Q: What does r2SCAN meta-GGA give for SrMg2V2O8 (I41cd)?
A: The Sr root mean square displacement (1D RMSD) at 0 K is 0.046 Å, the Mg root mean square displacement (1D RMSD) at 0 K is 0.051 Å, the V root mean square displacement (1D RMSD) at 0 K is 0.037 Å and the O root mean square displacement (1D RMSD) at 0 K is 0.059 Å.

Task: estimate the r2SCAN meta-GGA result for AgF6GaZn (P-31c).
Answer: Ag root mean square displacement (1D RMSD) at 0 K 0.048 Å, Zn root mean square displacement (1D RMSD) at 0 K 0.047 Å, Ga root mean square displacement (1D RMSD) at 0 K 0.043 Å and F root mean square displacement (1D RMSD) at 0 K 0.067 Å